compound & space group & functional & result \\
\hline
Sn3S4 & C2/m & r2SCAN+rVV10 & χ (monolayer) 4.36 eV; layer thickness z_max − z_min from atomic coordinates 3.27 Å; center-to-center distance between adjacent layers in the bulk 5.97 Å; shortest interatomic distance between layers 3.13 Å \\
Sb2TeS2 & R-3m & r2SCAN+rVV10 & χ (monolayer) 4.82 eV; layer thickness z_max − z_min from atomic coordinates 6.93 Å; lattice strain on going from bulk to free-standing monolayer -0.4 %; center-to-center distance between adjacent layers in the bulk 9.61 Å; shortest interatomic distance between layers 3.57 Å \\